According to r²SCAN, GdLuS3 in Cmcm has an absolute difference between majority- and minority-spin VBM energies of 0.02 eV and an onset of opposite-spin states above the bottom of the conduction band of 0.18 eV.
At the r²SCAN+rVV10 level, Nb3BrCl7 in Cm shows an absolute difference between majority- and minority-spin VBM energies of 0.97 eV and an onset of opposite-spin states above the bottom of the conduction band of 0.35 eV.
At the r²SCAN+U level, NbVF6 in P-1 shows an absolute difference between majority- and minority-spin VBM energies of 5.79 eV and an onset of opposite-spin states above the bottom of the conduction band of 0.55 eV.
According to r²SCAN+U, Cs2Ni3PdF12 in R-3m has an absolute difference between majority- and minority-spin VBM energies of 0.23 eV and an onset of opposite-spin states above the bottom of the conduction band of 0.02 eV.
At the r²SCAN+U+rVV10 level, RbSn2VBr8 in P-1 shows an absolute difference between majority- and minority-spin VBM energies of 0.03 eV and an onset of opposite-spin states above the bottom of the conduction band of 1.30 eV.
At the r²SCAN level, Rb2PaF6 in P42/mnm shows an absolute difference between majority- and minority-spin VBM energies of 5.50 eV and an onset of opposite-spin states above the bottom of the conduction band of 0.05 eV.
According to r²SCAN+U, CsUNb2O8 in P-3m1 has an absolute difference between majority- and minority-spin VBM energies of 1.13 eV and an onset of opposite-spin states above the bottom of the conduction band of 0.30 eV.
According to r²SCAN, Li2EuSiO4 in I-42m has an absolute difference between majority- and minority-spin VBM energies of 4.73 eV and an onset of opposite-spin states above the bottom of the conduction band of 0.19 eV.
According to r²SCAN+U+rVV10, K4CrBr6 in C2/c has an absolute difference between majority- and minority-spin VBM energies of 1.81 eV and an onset of opposite-spin states above the bottom of the conduction band of 1.94 eV.
According to r²SCAN+U, MnZr2TaO8 in C2/m has an absolute difference between majority- and minority-spin VBM energies of 0.40 eV and an onset of opposite-spin states above the bottom of the conduction band of 1.69 eV.
At the r²SCAN+U level, Cs2UIBr5 in I4mm shows an absolute difference between majority- and minority-spin VBM energies of 0.50 eV and an onset of opposite-spin states above the bottom of the conduction band of 1.01 eV.